When tetragonal MnFr2Cl5 (I4mm, no. 107) is calculated with r2SCAN+U+rVV10, the net magnetic moment μ is 0.50 μ_B/atom.